Computed values

At the DFT-r2SCAN level, Sc2N (I4_1/amd) shows a formation energy from the elements of -1.40 eV per atom.